DFT results

According to DFT-r2SCAN, PtCuPS2 (Cmc2_1) (at 300 K) has a frequency below which heat is carried (50%) of 53 cm-1 and a frequency below which heat is carried (90%) of 109 cm-1. At the DFT (LDA) level, PdRhAs (P4/nmm) shows a volume of 14.9 Å³/atom. According to DFT-PBEsol, the (10-10) face of Pt2Co3Rh (P-3m1) (4.6 Å film) has a work function of 5.12 eV. At the r2SCAN+rVV10 level, BiSr4At5 (C2/m) shows a field gradient Vzz (Bi) of 3.94 ×10²¹ V/m², a field gradient's asymmetry (Bi) of 0.81, a quadrupole coupling size (Bi) of 40.2 MHz and a highest NQR line (Bi) of 6.34 MHz. According to DFT-HSE06, NaAlAg2Cl6 (R3) (at 6 GPa) has a calculated band gap of 4.85 eV. At the DFT-HSE06 level, Rb2CsSbCl6 (R3) shows a calculated band gap of 4.52 eV. At the DFT (LDA) level, Tl2Al2SSe3 (P3m1) (-3% biaxial strain in the (0001) plane) shows a lowest optical phonon at the zone centre (negative if imaginary) of 31.17 cm⁻¹. At the SevenNet-l3i5 (machine-learned potential) level, Co3Cu (P4/mmm) shows a lowest optical phonon at the zone centre (negative if imaginary) of 119.0 cm⁻¹. At the r2SCAN+rVV10 level, MnGe3S8F48 (C2/m) shows a volume of 13.8 Å³/atom. According to DFT-HSE06, GaRhFeZr (F-43m) (+1.5% biaxial strain in the (001) plane, other dimensions held) has a lowest optical phonon at the zone centre (negative if imaginary) of 179.2 cm⁻¹. According to r2SCAN shifted to the HSE06 gap, AuNa3O2 (P4_2/mnm) has an onset of direct absorption at 1 per μm of 3.41 eV, a calculated onset above band gap of 0.40 eV, an onset of direct absorption at 10 per μm of 4.15 eV, a direct absorption at 589 nm of 0.00 per μm and an efficiency of an ideal solar cell 0.5 μm thick by direct absorption of 1.6 %. At the r2SCAN with HSE06 band edges level, a promethium substitutional on mercury in BeHgSe2 (Pna2_1) (remark: 4f levels left out) shows a transition level above valence band (+1/-1) of 1.79 eV and a transition level below conduction band (+1/-1) of 0.12 eV. At the r2SCAN+rVV10 level, the Bi4Ge3O12(100)/cubic GaN(100) interface shows a work of separation of 2.99 J/m² and a shortest distance across of 1.81 Å. At the DFT-r2SCAN level, GeNb2O6 (R3) shows an elastic constant (C15) of 1.4 GPa. According to DFT-r2SCAN, the (110) surface of CsNbB2O6 (Pmn21) (ending in B over 2 O) has a surface energy of 0.71 J/m2. According to r2SCAN+rVV10, C13H12Cl2FeN3O3 (P-1) has an electron effective mass of 43.00 m_e. According to r2SCAN+rVV10, HgSbI (C2/m) has a field gradient Vzz (Sb) of -15.1 ×10²¹ V/m², a field gradient's asymmetry (Sb) of 0.62, a quadrupole coupling size (Sb) of 199 MHz, a highest NQR line (Sb) of 56.0 MHz, a field gradient Vzz (I) of -21.3 ×10²¹ V/m² and a field gradient's asymmetry (I) of 0.01. According to DFT-r2SCAN, CuIr3Ca2Ge4 (P-4m2) has a quadrupole coupling size (Cu) of 21.0 MHz and a highest NQR line (Cu) of 10.5 MHz. According to PBE0, O on F's site next to Y on Ca's site in CaF2 (Fm-3m) has a transition level above valence band (+1/0) of 3.56 eV. According to r2SCAN+rVV10, CdPb2S3 (Imm2) has a hole density of states mass of 1.6 m_e, an effective density of valence states at 300 K of 5e+19 per cm³ and a distance to the next valence band of 0.17 eV. According to r2SCAN+U, Al9Mn2PbSrBaO20 (P1) has a mean Bader charge (Ba) of 1.66 e, a mean Bader charge (Sr) of 1.68 e, a mean Bader charge (Pb) of 1.43 e, a mean Bader charge (Mn) of 1.95 e, a mean Bader charge (Al) of 2.57 e and a mean Bader charge (O) of -1.59 e. According to r2SCAN shifted to the HSE06 gap with spin–orbit coupling, ZrPbCl6 (C2/m) has a refractive index at 589 nm (along b) of 1.98, a refractive index at 589 nm (at 24° from c) of 2.09 and a refractive index at 589 nm (at 39° from a) of 2.18. At the r2SCAN+rVV10 level, SnPt2S6 (C2/m) (at 600 K) shows a frequency below which heat is carried (50%) of 66 cm-1 and a frequency below which heat is carried (90%) of 127 cm-1. According to DFT-r2SCAN, a neutral missing scandium atom in Pd6ScSb (P4/mmm) (32-atom cell, from the pure elements) has a formation energy of 4.32 eV. According to r2SCAN+rVV10, KP5 (Pmc2_1) has an electron density of states mass of 1.0 m_e, an effective density of conduction states at 300 K of 2.6e+19 per cm³, a distance to the next conduction band of 0.55 eV, a hole mass of 2.4 m_e, a hole density of states mass of 3.0 m_e and an effective density of valence states at 300 K of 1.3e+20 per cm³. According to DFT-HSE06, Mn4CoNi15 (P4/mmm) has a density of states within about 0.4 eV of the Fermi level of 0.275 states/eV per atom, a spin polarisation near the Fermi level of -18.32 % and a largest spin moment on one atom of 3.903 μB. At the DFT-r2SCAN level, NiRhPd3 (Cm) shows a density of states within about 0.4 eV of the Fermi level of 1.086 states/eV per atom, a spin polarisation near the Fermi level of -47.77 %, a largest spin moment on one atom of 1.209 μB and an energy of mixing from Rh4Ni and Pd4Ni in the I4/m structure of 29.61 meV/atom. According to r2SCAN+rVV10 shifted to the HSE06 gap, C17H12BrF5N2 (P1) has an onset of direct absorption at 1 per μm of 4.59 eV, a calculated onset above band gap of 0.06 eV, an onset of direct absorption at 10 per μm of 5.26 eV, a direct absorption at 589 nm of 0.00 per μm and an efficiency of an ideal solar cell 0.5 μm thick by direct absorption of 0.0 %. According to DFT-PBEsol, RuTi3 (Fm-3m) has a bulk modulus of 167 GPa. At the DFT-r2SCAN level, ZnNi3La3 (Cmcm) shows an elastic constant (C44) of 21.3 GPa, an elastic constant (C55) of 0.6 GPa and an elastic constant (C66) of 12.7 GPa. According to PET-MAD-S 1.6 (machine-learned potential), CuSrSbF (P4/nmm) (remark: without LO-TO splitting) has a highest zone-center phonon of 301 cm-1. At the TASK level, VTe2 (P-6m2) shows a magnetic moment of 0.34 μB/atom.